First-principles data

Within r2SCAN+rVV10, trigonal ordered PtS1.5Se0.5 (space group P3m1, #156) (on the lattice of Sn2S3Se) is found to have a hole conductivity effective mass (directional harmonic mean) of 1.771 m0. trigonal AlScNAs (space group P3m1, #156) was studied in PBEsol, where its formation enthalpy equals -1.0 eV/atom. orthorhombic cesium zinc nitride (CsZnN) (space group Cmcm, #63) was studied in r2SCAN, where its formation enthalpy equals -0.1 eV/atom. Within r2SCAN, tetragonal Sm2VO8P (space group I-4m2, #119) is found to have a bulk modulus B0 of 137 GPa. rhombohedral calcium manganese technetium oxide (Ca5Mn3Tc8O24) (space group R3, #146) was studied in r2SCAN, where its theoretical density equals 5.55 g/cm3 and its cohesive energy equals 5.61 eV/atom. Within PBE+U, NiCoO2 (space group Fd-3m) is found to have a volume of 10 Å3/atom. rhombohedral silver tantalate (AgTaO3) (space group R-3c, #167) was studied in r2SCAN, where its theoretical density equals 9.23 g/cm3, its formation energy with respect to competing phases equals -1 meV atom⁻¹ and its cohesive energy equals 6.10 eV/atom. As measured, AgTaO3 (perovskite type) has a density of 9.244 g/cm³ (X-ray cell volume). Within HSE06, trigonal scandium oxysulfide (Sc2O2S) (space group P-3m1, #164) is found to have a calculated energy band gap of 3.2 eV.